When CsHF (space group No. 12) is calculated with DFT-LDA (remark: doubtful: it relaxed to a cell whose proportions differ from the given one's by over 8%), the cell volume is 241.7 Å³ and the number of atoms in the cell is 12.

When spinel ZnGa2O4 (space group Fd-3m) is calculated with DFT-LDA, the cell volume is 570.3 Å³, the number of atoms in the cell is 56 and the volume per atom is 10.18 Å³.

We ran GGA-PBE on Na2BiSbO6 (space group No. 146) and found that its cell volume (hexagonal axes, Z = 3) is 430.9 Å³.

We ran r²SCAN+rVV10 on TaMo3N4 (space group No. 166) and found that its cell volume (hexagonal axes) is 246.2 Å³ and its number of atoms in the cell is 24.

We ran GGA-PBEsol on AgRh3Pt5 (space group No. 42) and found that its cell volume (36 atoms) is 528.1 Å³ and its volume per atom is 14.67 Å³.

We ran mBEEF on Ti5Cu2Ni (space group No. 139) and found that its cell volume (Z = 2) is 231.0 Å³.

When ZnBeS2 (space group No. 122) is calculated with HSE06+D3, the cell volume (Z = 4) is 260.5 Å³.

We ran PET-MAD-S 1.6 (machine-learned potential) on AuAl (space group Pnma) and found that its cell volume (Z = 4) is 139.6 Å³.

When zircon-type ScAsO4 (space group I41/amd) is calculated with GGA-PBEsol, the cell volume (Z = 4) is 275.3 Å³.

When Bi5As3Se12 (space group No. 6) is calculated with GGA-PBEsol (remark: doubtful: it relaxed to a cell whose proportions differ from the given one's by over 8%), the cell volume is 527.9 Å³, the number of formula units Z is 1 and the volume per atom is 26.39 Å³.

When SrUO4 (space group No. 65) is calculated with r²SCAN, the cell volume is 196.4 Å³ and the number of formula units Z is 2.

When Mg3Al2Sb4 (space group P-3m1) is calculated with HSE, the cell volume (9 atoms) is 254.3 Å³.